Simulation summary

Task: estimate the DFT (r2SCAN) result for Fe6AlAsN2 in I-42m (remark: another spin order may be lower).
Answer: net magnetic moment 11.81 μB per formula unit